DFT results

According to r2SCAN+U, orthorhombic Ba₆Ni₇F₂₆ (space group Immm) has an energy above the convex hull of 0.0 meV atom⁻¹ and a ρ of 5.33 g/cm³.

At the r2SCAN level, RbCu3Sc2S5 (space group Cmcm) shows an energy above the convex hull of 0.0 meV atom⁻¹, a cohesive energy of 4.57 eV/atom and a ρ of 4.25 g/cm³.

At the r2SCAN level, tetragonal TlSmMo₂O₈ (space group P4/nnc) (remark: 4f levels left out) shows an energy above the convex hull of 0.0 meV atom⁻¹, a ρ of 6.03 g/cm³ and a DFT+SOC formation energy of -2.423 eV/atom.

At the r2SCAN+rVV10 level, triclinic C₃H₉Cl₂N₅ (space group P-1) shows an energy above the convex hull of 206 meV atom⁻¹, a cohesive energy of 4.00 eV/atom and a ρ of 1.57 g/cm³.

According to r2SCAN+rVV10, GeO (space group Imm2) has an energy above the convex hull of 265 meV atom⁻¹, a cohesive energy of 4.62 eV/atom and a ρ of 3.71 g/cm³.

At the r2SCAN+U level, Li3Ti2V2O8 (space group C2/m) shows an energy above the convex hull of 62 meV atom⁻¹ and a ρ of 3.95 g/cm³.

According to r2SCAN+U+rVV10, monoclinic TlMgFeCl₅ (space group C2/c) has an energy above the convex hull of 61 meV atom⁻¹, a ρ of 3.74 g/cm³ and a DFT+SOC formation energy of -1.492 eV/atom.

According to r2SCAN, hexagonal Ce₃BeCrS₇ (space group P6₃) has an energy above the convex hull of 23 meV atom⁻¹, a cohesive energy of 5.24 eV/atom and a ρ of 4.49 g/cm³.

At the r2SCAN+rVV10 level, monoclinic Tl₃GdP₂S₈ (space group P2₁) shows an energy above the convex hull of 0.0 meV atom⁻¹, a cohesive energy of 3.91 eV/atom, a ρ of 5.16 g/cm³ and a DFT+SOC formation energy of -0.803 eV/atom.

At the r2SCAN level, monoclinic CaGeO₃ (calcium metagermanate) (space group C2/c) shows an energy above the convex hull of 39 meV atom⁻¹, a cohesive energy of 5.39 eV/atom and a ρ of 3.77 g/cm³. When CaGeO3 (perovskite, Pnma) is measured, the density is 5.17 g/cm³.

At the r2SCAN level, scheelite-type scandium vanadate (space group I4₁/a) shows an energy above the convex hull of 24 meV atom⁻¹, a cohesive energy of 6.46 eV/atom and a ρ of 4.25 g/cm³. As measured, ScVO4 (I41/amd) has a density of 3600 kg/m³.

At the r2SCAN+rVV10 level, K2InPuBr6 (space group P21/c) shows an energy above the convex hull of 51 meV atom⁻¹, a cohesive energy of 3.41 eV/atom, a ρ of 4.33 g/cm³ and a DFT+SOC formation energy of -1.692 eV/atom.

According to r2SCAN+rVV10, monoclinic Co₂VS₃ (space group P2₁/m) has an energy above the convex hull of 139 meV atom⁻¹, a cohesive energy of 4.67 eV/atom and a ρ of 4.34 g/cm³.

According to r2SCAN, cubic TaFeOsGa (space group F-43m) has an energy above the convex hull of 43 meV atom⁻¹, a cohesive energy of 6.15 eV/atom, a ρ of 14.81 g/cm³ and a DFT+SOC formation energy of -0.256 eV/atom.

According to r2SCAN+rVV10, monoclinic Rb₂Ba₃I₈ (space group C2/m) has an energy above the convex hull of 98 meV atom⁻¹, a cohesive energy of 3.43 eV/atom, a ρ of 3.65 g/cm³ and a DFT+SOC formation energy of -1.875 eV/atom.

At the r2SCAN+U level, CsRb2PuF6 (space group P21/c) shows an energy above the convex hull of 34 meV atom⁻¹ and a ρ of 4.75 g/cm³.

According to r2SCAN+rVV10, C3H2N2O3 (space group P21/c) has an energy above the convex hull of 99 meV atom⁻¹, a cohesive energy of 5.27 eV/atom and a ρ of 1.81 g/cm³.

At the r2SCAN level, CrSi (space group P213) shows an energy above the convex hull of 70 meV atom⁻¹, a cohesive energy of 4.25 eV/atom and a ρ of 5.39 g/cm³. In experiments on it, the density is 5.22 g/cm³ (B20).

At the r2SCAN+rVV10 level, elpasolite Cs₂LiEuCl₆ shows an energy above the convex hull of 0.0 meV atom⁻¹, a cohesive energy of 3.72 eV/atom and a ρ of 3.70 g/cm³.

At the r2SCAN level, hexagonal KCuSe (space group P6₃/mmc) shows an energy above the convex hull of 13 meV atom⁻¹, a cohesive energy of 3.23 eV/atom and a ρ of 4.18 g/cm³.

At the r2SCAN+rVV10 level, trigonal CsTlTiCl₆ (space group P312) shows an energy above the convex hull of 112 meV atom⁻¹, a cohesive energy of 3.61 eV/atom, a ρ of 3.18 g/cm³ and a DFT+SOC formation energy of -1.823 eV/atom.

At the r2SCAN+rVV10 level, orthorhombic Ba₃SbP (space group Cmmm) shows an energy above the convex hull of 86 meV atom⁻¹, a cohesive energy of 3.80 eV/atom, a ρ of 4.53 g/cm³ and a DFT+SOC formation energy of -1.196 eV/atom.

At the r2SCAN+rVV10 level, trigonal Cs₃KAu₆S₅ (space group P31m) shows an energy above the convex hull of 15 meV atom⁻¹, a cohesive energy of 3.49 eV/atom, a ρ of 6.44 g/cm³ and a DFT+SOC formation energy of -0.704 eV/atom.

At the r2SCAN+rVV10 level, triclinic C₁₆H₁₉ClO₂S (space group P-1) shows an energy above the convex hull of 162 meV atom⁻¹, a cohesive energy of 4.72 eV/atom and a ρ of 1.43 g/cm³.